{"formula": "ScZrRuIr", "sg": "F-43m, cubic", "xc": "r²SCAN+SOC", "unit cell volume (Z = 4) [Å³]": 271.7}
{"formula": "VCr3", "sg": "P4/mmm, tetragonal", "xc": "r²SCAN", "unit cell volume [Å³]": 51.36, "number of formula units Z": 1}
{"formula": "rock-salt PbTe", "sg": "Fm-3m", "xc": "GGA-PBE", "unit cell volume [Å³]": 282.3, "number of atoms in the cell": 8}
{"formula": "Ga4Sb2AsP", "sg": "P-42m, tetragonal", "xc": "LAK", "unit cell volume [Å³]": 210.2, "number of formula units Z": 1}